Calculated properties

OFR2 gives Zr2Co2Al (Immm) (remark: doubtful: it includes the strain energy of another functional's geometry) an enthalpy of formation of -0.47 eV per atom.

DFT (r2SCAN) gives Sr₂BN₂Br (#166) an enthalpy of formation of -1.61 eV per atom.

DFT (r2SCAN) gives V₈Fe₂₃CuB₃₂ (#25) (without spin polarization) a ρ of 6.80 g cm⁻³, a cohesive energy of 5.68 eV per atom and a DOS(EF) of 0.636 per eV per atom.

DFT (r2SCAN) predicts that Hf₄InSiC₂ (#187) has an interband imaginary permittivity ε″ at 3 eV of 12 and an interband imaginary permittivity ε″ at 5 eV of 8.5.